rock-salt SrSe, uniaxial strain ε = -0.8% along [110]
functional: DFT-PBE
hole conductivity effective mass (directional harmonic mean): 0.420 m₀

Tl4SiO4 in I-4
functional: DFT-r2SCAN
ΔHf: -1.47 eV per atom

BaB3O5(OH) in P21
functional: DFT-r2SCAN
remark: without LO-TO splitting
highest-frequency Γ mode without LO–TO splitting: 2904 1/cm

Na2O in Fm-3m, (111) surface, 19.2 Å film
functional: DFT (LDA)
E_vac − E_VBM: 3.40 eV

Ba6AuInN2 in Amm2
functional: DFT-r2SCAN
atomic volume: 33.1 Å³ per atom

K2Cu2NiO4 in C2/m
functional: DFT-HSE06
calculated band-gap energy: 2.36 eV

SiSe2 in P41212
functional: PET-OMAD-S (machine-learned potential)
lowest Γ-point phonon frequency excluding acoustic modes (imaginary reported as negative): 41.50 1/cm

KPt2Se3 in R-3m
functional: DFT-r2SCAN
volumetric mass density: 7.16 g/cm³
energy relative to the most stable decomposition products: -58 meV atom⁻¹
cohesive energy: 4.05 eV per atom

TmMnGe in Pnma
functional: DFT-r2SCAN
remark: 4f moments left out
magnetic moment per atom: 0.00 μ_B/atom

Li3TbBi2 in P-3m1
functional: DFT-r2SCAN
volumetric mass density: 7.28 g/cm³
DOS at the Fermi level: 0.02 per eV per atom

NiFe2VO6 in C2
functional: DFT-r2SCAN
calculated band-gap energy: 0.51 eV

K4ZnP2 in R-3m
functional: DFT-r2SCAN
energy relative to the most stable decomposition products: -75 meV atom⁻¹

Ge3VO8 in Cmmm
functional: DFT-r2SCAN
magnetic moment per atom: 0.00 μ_B/atom

Li3Sr3SbP2 in P-62m
functional: DFT-PBE
magnetic moment per atom: 0.00 μ_B/atom

W2O3(BO3)2 in Pba2
functional: DFT-r2SCAN
ΔHf: -2.35 eV per atom

SrWS4 in I41/a
functional: DFT-PBE
remark: without LO-TO splitting
highest-frequency Γ mode without LO–TO splitting: 464 1/cm

ScAlN2 in R-3m
functional: DFT-PBEsol
GH: 160.2 GPa
E_Hill: 390.9 GPa
second-order elastic constant C11: 474.7 GPa
second-order elastic constant C12: 127.6 GPa
second-order elastic constant C13: 95.15 GPa

LiRhBeGe in F-43m
functional: PBEsol with the coupling to phonons
Sommerfeld coefficient: 8.29 mJ/(mol K²)

hcp Cd, P = 3 GPa
functional: PET-OMat-S (machine-learned potential)
remark: without LO-TO splitting
highest-frequency Γ mode without LO–TO splitting: 141 1/cm

Gd2Mg8Bi7 in R-3m
functional: DFT-PBE
maximum local moment m_max: 6.89 Bohr magnetons
magnetization: 0.00 T
magnitude of the spin polarization at the Fermi level: 0.0 %
magnetic energy difference ΔE = E_other − EFM (lowest-energy other order): -5 meV per magnetic atom

PbIBr in P21/m
functional: r²SCAN+rVV10
volumetric mass density: 6.29 g/cm³
cohesive energy: 2.88 eV per atom

tetragonal LaC2 in I4/mmm
functional: DFT-r2SCAN
remark: without LO-TO splitting
highest-frequency Γ mode without LO–TO splitting: 1690 1/cm

Ir3In2S2 in R-3m
functional: DFT-r2SCAN
magnetic moment per atom: 0.00 μ_B/atom

xenotime YPO4
functional: DFT-PBEsol
ΔHf: -3.16 eV per atom

CsAu in Pm-3m, biaxially strained by -1.2% in the (110) plane
functional: DFT-PBEsol
bulk elastic modulus: 17 GPa

Y2MgGa2 in P4/mbm
functional: DFT-PBE
calculated band-gap energy: 0.00 eV

ordered Sc0.5In0.5N in P3m1, biaxially strained by -3% in the (0001) plane
functional: DFT-PBE
atomic volume: 14.8 Å³ per atom

Co10AsO16 in P2/m
functional: r²SCAN+U
volumetric mass density: 5.78 g/cm³
energy relative to the most stable decomposition products: 65 meV atom⁻¹
DOS at the Fermi level: 0.27 per eV per atom

CsTlC4 in Immm
functional: r²SCAN+rVV10, from the optical spectrum
intraband plasma frequency: 4.38 eV

Na2Ti3Br8 in R-3m
functional: r²SCAN+rVV10
volumetric mass density: 3.85 g/cm³
energy relative to the most stable decomposition products: 35 meV atom⁻¹
cohesive energy: 3.68 eV per atom

Cs3(N3)Te in Cm
functional: DFT-r2SCAN
volumetric mass density: 3.37 g/cm³
energy relative to the most stable decomposition products: 28 meV atom⁻¹
cohesive energy: 3.28 eV per atom

Ga2NAs in P3m1, O substituting for N (site 2 of 2), 1 in 8
functional: DFT-PBEsol
cell parameter a: 3.646 Å
lattice parameter c: 11.77 Å
doped-site bond distance d_avg, averaged over the 4 nearest neighbours: 2.254 Å
relative variation of the volume per atom: 2.675 %